At the HISS level, BaSr2Ag4 (Immm) shows a volume of the conventional unit cell (14 atoms) of 453.5 Å³. According to DFT-PBE, Zn2Sc2O5 (No. 194) has a volume of the conventional unit cell of 227.4 Å³, a number of atoms in the cell of 18 and a volume per atom of 12.64 Å³. At the DFT-PBEsol level, GaAl2PSb2 (P3m1) shows a volume of the conventional unit cell of 155.6 Å³ and a number of formula units Z of 1. At the vdW-DF level, ordered Mg0.5Zn0.5Se0.75Te0.25 (No. 6) shows a volume of the conventional unit cell (8 atoms) of 228.0 Å³ and a volume per atom of 28.50 Å³.